DFT (r2SCAN) gives HfZr3O8 (I-42m, No. 121) an electron mass (in the ab plane) of 0.71 m_e and an electron mass (along c) of 2.4 m_e.